compound	space group	method	result
cubic BaO(100)/rhombohedral LaCuO2(01-12) heterostructure	-	r2SCAN+rVV10 with HSE06 band edges	hole barrier from the film into the substrate -0.269 eV; electron barrier from the substrate into the film -0.859 eV
K2PbCuF8	P-1	r²SCAN	average volume per atom 17.1 Å^3/atom